According to HSE06, Be on Ga's site next to Cl on O's site in β-Ga2O3 (C2/m) (remark: shallow levels aren't counted) has an upper limit of the stable charge-state range of 2 e and a q_min (most negative stable charge) of 0 e.